Within r²SCAN0, Mg₂Zn₃O₅ [Cm] is found to have a volume of the conventional unit cell of 232.6 Å³, a number of formula units Z of 2 and a volume per atom of 11.63 Å³.
Within BEEF-vdW, SrLaRh [Cmcm] is found to have a cell volume (Z = 4) of 404.2 Å³.
Ca₃Ni₂O₅ [Immm] was studied in r²SCAN, where its unit cell volume (Z = 2) equals 234.6 Å³ and its volume per atom equals 11.73 Å³.
Within RPBE, Ta [Im3̄m] is found to have a unit-cell volume (2 atoms) of 37.20 Å³.
Within r²SCAN, Ni₃Si [P6₃/mmc] is found to have a cell volume (Z = 2) of 83.36 Å³.
Ga₄Sb₃As [P4̄3m] was studied in SevenNet-l3i5 (machine-learned potential), where its volume of the conventional unit cell equals 223.7 Å³ and its number of formula units Z equals 1.
Gd₂(CN₂)₃ [C2/m] was studied in r²SCAN, where its volume of the unit cell equals 290.8 Å³, its number of formula units Z equals 2 and its volume per atom equals 13.22 Å³.
PdPbI₆ [R3̄m] was studied in r²SCAN-L, where its unit cell volume (hexagonal axes, Z = 3) equals 1032 Å³ and its volume per atom equals 43.00 Å³.
Na₅InO₄ [Pmmn] was studied in r²SCAN, where its unit cell volume equals 304.2 Å³, its number of atoms in the cell equals 20 and its volume per atom equals 15.21 Å³.
Within PBEsol, In4AlN2As3 [Cm] is found to have a unit cell volume (20 atoms) of 430.3 Å³ and a volume per atom of 21.52 Å³.
Within PBE, 51R-SiC [R3m] is found to have a conventional cell volume (hexagonal axes) of 1071 Å³ and a number of formula units Z of 51.
Within r²SCAN, Mg₂Hf₂Pt₃ [Cm] is found to have a unit-cell volume (Z = 2) of 258.9 Å³.
Within PET-OMAD-S (machine-learned potential), Nb₃MoAl₂C₂ [P3m1] is found to have a volume of the conventional unit cell (Z = 1) of 112.0 Å³.
Within r²SCAN+rVV10, B2 TiRu [Pm3̄m] is found to have a unit cell volume of 28.60 Å³ and a number of formula units Z of 1.
Within PBE+D3(BJ), NbSn2S5Se [P3m1] is found to have a unit cell volume of 194.0 Å³ and a number of atoms in the cell of 9.
CaZn₇O₁₂ [Im3̄] was studied in SevenNet-0 (machine-learned potential), where its unit-cell volume equals 439.5 Å³ and its number of atoms in the cell equals 40.